Computed values

At the HSE06 level, the platinum interstitial in a-La₀.₁₈₁₈Si₀.₁₈₁₈O₀.₆₃₆₄ (site-averaged) (remark: this method failed its lab check; a learned potential made the glass) shows a (+1/0) level relative to the valence band maximum of 2.30 eV, a (+1/0) level's depth below the conduction band minimum of 3.53 eV, a (0/-1) level relative to the valence band maximum of 4.84 eV and a (0/-1) level's depth below the conduction band minimum of 0.99 eV. At the r²SCAN+U shifted to the HSE06 gap level, AcMoO₃ (Imma) shows a RI at 589 nm (along a) of 2.40, an index of refraction along b at a wavelength of 589 nm of 2.39 and a refractive index n_c at 589 nm of 2.42. According to r²SCAN+rVV10, amorphous Zr50Pb25Ti25 oxide (remark: a learned potential made the glass) has a c_v (harmonic, 100 K) of 0.168 J/g·K, a c_v (harmonic, 150 K) of 0.249 J/g·K, a c_v (harmonic, 200 K) of 0.310 J/g·K, a c_v (harmonic, 250 K) of 0.355 J/g·K, a c_v (harmonic, 300 K) of 0.387 J/g·K and a c_v (harmonic, 400 K) of 0.428 J/g·K. At the HSE06 level, Co₄Ta₅W (P4/mmm) shows a lowest ω_opt(Γ) (< 0 if imaginary) of 36.02 cm⁻¹. At the r²SCAN+rVV10 with HSE06 band edges level, the Cu₂HgSiS₄ (010)/La₂SiO₅ (101̄) heterojunction shows a valence band offset E_v(Cu₂HgSiS₄) − E_v(La₂SiO₅) of 1.75 eV and a conduction band offset E_c(Cu₂HgSiS₄) − E_c(La₂SiO₅) of -2.85 eV. According to LDA, In3GaN2As2 (Pmm2) has a theoretical VBM–CBM gap of 0.00 eV. At the r2SCAN level, YNbAl (P4/nmm) shows a DOS(E_F) of 0.56 per eV per atom. According to optB88-vdW, NiAs-type AsTi (P6₃/mmc) has a density of states N(E) averaged over approximately E_F ± 0.2 eV of 0.848 states/eV per atom and a mean Fermi velocity ⟨v_F⟩ of 2.810 10⁵ m/s. According to r2SCAN, Sc2Ni2Rh4P (I4/mmm) has a m(Ni) of 0.18 μ_B and a m(Rh) of 0.06 μ_B. According to r2SCAN, YNiPt2 (P4/mmm) has a modulus of elasticity in shear of 75.0 GPa, an elastic modulus (E) of 196 GPa, a Poisson's ratio of 0.30, a density of 13.7 g/cm^3, an incompressibility K of 166 GPa and a Ranganathan–Ostoja-Starzewski anisotropy index of 0.20. According to PBEsol, MgO₄W (Cmcm) has a lowest ω_opt(Γ) (< 0 if imaginary) of 85.83 cm⁻¹, an average κ_L at 300 K of 6.257 W/m-K and a Tr(κ_L)/3 at 300 K with zero isotopic mass variance of 6.311 W/m-K. At the r²SCAN+U+rVV10 shifted to the HSE06 gap level, Br₄CoCsRb (P2₁/m) shows a refractive index extrapolated to infinite wavelength of 1.72, a clamped-ion dielectric permittivity ε(∞) of 2.97, a refractive index n (λ = 589 nm) of 1.75, a birefringence Δn at long wavelengths of 0.010, a birefringence at 589 nm of 0.011 and an Abbe number of 32.